Au1 La1 O1 Te1 [Cmme, no. 67] was studied in r2SCAN shifted to the HSE06 gap, where its RI at 589 nm (along a) equals 3.47, its refractive index along the b axis at 589 nm equals 3.24 and its real part of the refractive index for E ∥ c at 589 nm equals 3.19.
Within DFT-r2SCAN, Ga6 Pa1 Pu1 [P-6m2, no. 187] is found to have an ε_1 at 633 nm of -1.1 and an imaginary part of the relative permittivity at 633 nm of 28.